Computed values

At the DFT (r2SCAN) level, a (0001)-oriented surface of LaCo3Ga2 intermetallic [P6/mmm] (terminated by LaCo9 over La2Ga6 and, on the other side, terminated by La2Ga6 over LaCo9) shows a mean surface energy γ of 1.56 J m⁻² and an average isotropic surface stress (positive = tensile) of 2.2 N/m.
At the r2SCAN+rVV10 level, a (211)-oriented surface of La4Bi3 intermetallic [I-43d] (terminated by a half-occupied layer of La over La and Bi) shows a mean surface energy γ of 0.95 J m⁻² and an average isotropic surface stress (positive = tensile) of 0.4 N/m.
According to DFT (r2SCAN), a (010)-oriented surface of Li2Nd2Ge3 (lithium neodymium germanide) [Cmcm] (terminated by 2 Li over Ge and, on the other side, terminated by Nd over 2 Ge) has a mean surface energy γ of 1.22 J m⁻² and an average isotropic surface stress (positive = tensile) of 0.6 N/m.
According to DFT (r2SCAN), a SrLa3MgAlO8(100) slab [Amm2] (terminated by a half-occupied layer of O over SrLaAlO2 and, on the other side, terminated by a half-occupied layer of O over La2MgO2) has a mean surface energy γ of 1.27 J m⁻², an E − E_VBM of occupied surface states of 0.23 eV and an average isotropic surface stress (positive = tensile) of 1.1 N/m.
At the r2SCAN+U level, a lithium manganese oxide(110) slab [C2/m] (terminated by Mn over Li and, on the other side, terminated by Li over 3 O) shows a mean surface energy γ of 1.14 J m⁻², an empty surface state depth below EC of 0.19 eV and an average isotropic surface stress (positive = tensile) of 0.8 N/m.
At the DFT (r2SCAN) level, an ordered Ta0.5Nb2.5Sb(100) slab [P-4m2] (terminated by Nb2Sb over Nb and, on the other side, terminated by Nb over TaNbSb) shows a mean surface energy γ of 2.21 J m⁻² and an average isotropic surface stress (positive = tensile) of 2.3 N/m.
At the DFT (r2SCAN) level, a (100)-oriented surface of Tm2Mn3Si5 (thulium manganese silicide) [P4/mnc] (terminated by Mn over Tm and, on the other side, terminated by Mn over 3 Si) shows a mean surface energy γ of 1.74 J m⁻² and an average isotropic surface stress (positive = tensile) of 0.4 N/m.
According to r2SCAN+rVV10, a (0001)-oriented surface of MgMnIn4Se8 (magnesium manganese indium selenide) [R3m] (terminated by In over 4 Se and, on the other side, terminated by Mn over Mg) has a mean surface energy γ of 0.62 J m⁻² and an average isotropic surface stress (positive = tensile) of 0.1 N/m.